crystal & method & energy difference ΔE with respect to the P213 phase [meV atom⁻¹] \\
\hline
B2 PdIn & CHGNet 0.3.0 (machine-learned potential) & 23.84 \\